Computed values

Calculations on Co₂Ni₂Zn (No. 139) with PBEsol yield a crystallographic density Dx of 9.22 g cm⁻³ and a density of states at the Fermi level of 0.86 per eV per atom.

Calculations on Cu₂AlS₂Cl (No. 119) with r²SCAN+rVV10 yield a crystallographic density Dx of 3.81 g cm⁻³, a signed distance to the hull of all other phases (positive above) of 73 meV/atom and a cohesive energy of the solid of 4.09 eV per atom.

With PBE, we obtain for V2H (P4/nmm) a crystallographic density Dx of 5.82 g cm⁻³, a cohesive energy of the solid of 4.49 eV per atom and a density of states at the Fermi level of 0.77 per eV per atom.

With r2SCAN, we obtain for TcPt₈ (No. 139) a crystallographic density Dx of 20.12 g cm⁻³, a signed distance to the hull of all other phases (positive above) of 6 meV/atom, a cohesive energy of the solid of 5.82 eV per atom and a density of states at the Fermi level of 1.30 per eV per atom.

With r2SCAN, we obtain for Cu₂BeSiTe₄ (No. 121) a crystallographic density Dx of 5.58 g cm⁻³, a signed distance to the hull of all other phases (positive above) of 31 meV/atom and a cohesive energy of the solid of 3.35 eV per atom.

With r2SCAN, we obtain for WRe₂Ni₂Os (No. 11) a crystallographic density Dx of 17.87 g cm⁻³, a signed distance to the hull of all other phases (positive above) of 81 meV/atom, a cohesive energy of the solid of 6.75 eV per atom and a density of states at the Fermi level of 0.70 per eV per atom.

With r²SCAN+rVV10, we obtain for Ba₂GeI₆ (No. 157) a crystallographic density Dx of 5.24 g cm⁻³, a signed distance to the hull of all other phases (positive above) of 41 meV/atom and a cohesive energy of the solid of 3.37 eV per atom.

With r²SCAN+rVV10, we obtain for Ni₂CuZn (No. 139) a crystallographic density Dx of 9.23 g cm⁻³, a signed distance to the hull of all other phases (positive above) of 24 meV/atom, a cohesive energy of the solid of 4.01 eV per atom and a density of states at the Fermi level of 0.51 per eV per atom.

Calculations on CuAlBr4 (P-42c) with rev-vdW-DF2 yield a crystallographic density Dx of 4.00 g cm⁻³ and a signed distance to the hull of all other phases (positive above) of -7 meV/atom.

Calculations on Ca2Rh3Al (R-3m) with r2SCAN yield a crystallographic density Dx of 6.49 g cm⁻³, a signed distance to the hull of all other phases (positive above) of -3 meV/atom, a cohesive energy of the solid of 4.66 eV per atom and a density of states at the Fermi level of 0.42 per eV per atom.

With r2SCAN, we obtain for Ti3Pt4Sb4 (P-43m) a crystallographic density Dx of 9.95 g cm⁻³ and a cohesive energy of the solid of 5.11 eV per atom.

With r²SCAN+rVV10, we obtain for Lu₃BiO₄Cl₄ (No. 99) a crystallographic density Dx of 7.88 g cm⁻³ and a cohesive energy of the solid of 5.67 eV per atom.

Calculations on L12 ScPt₃ (No. 221) with r2SCAN yield a crystallographic density Dx of 16.63 g cm⁻³, a signed distance to the hull of all other phases (positive above) of -134 meV/atom, a cohesive energy of the solid of 6.39 eV per atom and a density of states at the Fermi level of 0.73 per eV per atom.

With r2SCAN, we obtain for TiGeO₃ (No. 148) a crystallographic density Dx of 3.83 g cm⁻³, a signed distance to the hull of all other phases (positive above) of 95 meV/atom and a cohesive energy of the solid of 5.86 eV per atom.

Calculations on Cs₂Li₃GaO₄ (No. 72) with PBE yield a crystallographic density Dx of 4.52 g cm⁻³, a signed distance to the hull of all other phases (positive above) of -17 meV/atom and a cohesive energy of the solid of 3.87 eV per atom.

With r2SCAN, we obtain for β-silicon nitride a crystallographic density Dx of 3.20 g cm⁻³, a signed distance to the hull of all other phases (positive above) of -500 meV/atom and a cohesive energy of the solid of 6.02 eV per atom. Experiment gives it a density of 3.1 g/cm³ (β, ceramic, hot-pressed). Experiment gives Si3N4 (α, P31c) a cohesive energy of 3993.2 kJ/mol.

Calculations on NaLi₄Sb (No. 191) with r2SCAN yield a crystallographic density Dx of 2.36 g cm⁻³, a signed distance to the hull of all other phases (positive above) of 93 meV/atom, a cohesive energy of the solid of 2.05 eV per atom and a density of states at the Fermi level of 0.10 per eV per atom.

With r2SCAN, we obtain for Ca₂MnTiN₄ (No. 166) a crystallographic density Dx of 4.44 g cm⁻³, a signed distance to the hull of all other phases (positive above) of 29 meV/atom and a cohesive energy of the solid of 5.14 eV per atom.

Calculations on NbMnNi2 (Fm-3m) with r2SCAN yield a crystallographic density Dx of 8.21 g cm⁻³, a cohesive energy of the solid of 4.88 eV per atom and a density of states at the Fermi level of 0.836 per eV per atom.

Calculations on GdPdAuIn (P4/nmm) with r2SCAN yield a crystallographic density Dx of 11.63 g cm⁻³, a cohesive energy of the solid of 4.25 eV per atom and a density of states at the Fermi level of 0.52 per eV per atom.

Calculations on Hg₃AsSe₄Cl (No. 186) with r²SCAN+rVV10 yield a crystallographic density Dx of 7.10 g cm⁻³, a signed distance to the hull of all other phases (positive above) of 5 meV/atom and a cohesive energy of the solid of 2.28 eV per atom.

With PBE, we obtain for K₂PdO₃ (No. 12) a crystallographic density Dx of 4.41 g cm⁻³, a signed distance to the hull of all other phases (positive above) of 114 meV/atom and a cohesive energy of the solid of 3.35 eV per atom. Experimentally, K2PdO3 (orthorhombic) has a density of 3.6 g/cm³ (single crystal, X-ray density, X-ray diffraction).

With r²SCAN+rVV10, we obtain for RbPt4Sb2 (C2/m) a crystallographic density Dx of 11.58 g cm⁻³, a signed distance to the hull of all other phases (positive above) of 11 meV/atom, a cohesive energy of the solid of 4.78 eV per atom and a density of states at the Fermi level of 0.58 per eV per atom.

With r²SCAN+rVV10, we obtain for Cs₂CaCl₄ (No. 139) a crystallographic density Dx of 3.05 g cm⁻³, a signed distance to the hull of all other phases (positive above) of 7 meV/atom and a cohesive energy of the solid of 3.87 eV per atom.

Calculations on Rb₂Hg(TeO₃)₂ (No. 166) with r²SCAN+rVV10 yield a crystallographic density Dx of 5.80 g cm⁻³ and a cohesive energy of the solid of 3.52 eV per atom.

Calculations on SmFeAl (No. 38) with r2SCAN yield a crystallographic density Dx of 6.67 g cm⁻³, a signed distance to the hull of all other phases (positive above) of 71 meV/atom and a density of states at the Fermi level of 0.51 per eV per atom.

With r2SCAN, we obtain for Sc3Ru2Si3 (P63/mcm) a crystallographic density Dx of 5.45 g cm⁻³, a signed distance to the hull of all other phases (positive above) of 248 meV/atom, a cohesive energy of the solid of 5.53 eV per atom and a density of states at the Fermi level of 0.53 per eV per atom.

Calculations on MnVO4 (Cc) with r²SCAN+U yield a crystallographic density Dx of 4.47 g cm⁻³.

Calculations on CsHgSbSe₃ (No. 36) with r²SCAN+rVV10 yield a crystallographic density Dx of 6.05 g cm⁻³, a signed distance to the hull of all other phases (positive above) of 22 meV/atom and a cohesive energy of the solid of 2.70 eV per atom.

Calculations on SrSn3 (Pm-3m) with r2SCAN yield a crystallographic density Dx of 6.47 g cm⁻³, a cohesive energy of the solid of 3.27 eV per atom and a density of states at the Fermi level of 0.246 per eV per atom.

With r2SCAN, we obtain for TcCoAl4 (P4/mmm) a crystallographic density Dx of 5.41 g cm⁻³, a signed distance to the hull of all other phases (positive above) of 74 meV/atom, a cohesive energy of the solid of 4.66 eV per atom and a density of states at the Fermi level of 0.75 per eV per atom.

Calculations on SrNiAsH2 (P-6m2) with r2SCAN yield a crystallographic density Dx of 5.39 g cm⁻³, a signed distance to the hull of all other phases (positive above) of 22 meV/atom, a cohesive energy of the solid of 3.38 eV per atom and a density of states at the Fermi level of 0.29 per eV per atom.